DFT results

Calculations on Pu2MgK2Se6 (space group C2/m, #12) with r2SCAN+rVV10 yield a sizes of spin moments (with spin-orbit coupling, Pu) of 3.97 μB and a net spin moment (with spin-orbit coupling) of 7.75 μB per formula unit. With r2SCAN+rVV10, we obtain for V3Te2Se4 (space group P3m1, #156) a sizes of spin moments (with spin-orbit coupling, V) of 1.13 μB. With r2SCAN+U+rVV10, we obtain for RbPbVBr6 (space group C2) a sizes of spin moments (with spin-orbit coupling, V) of 1.86 μB and a net spin moment (with spin-orbit coupling) of 2.00 μB per formula unit. Calculations on NpSrRb2O4 (space group P2/m, #10) with DFT-r2SCAN yield a sizes of spin moments (with spin-orbit coupling, Np) of 2.43 μB and a net spin moment (with spin-orbit coupling) of 2.87 μB per formula unit.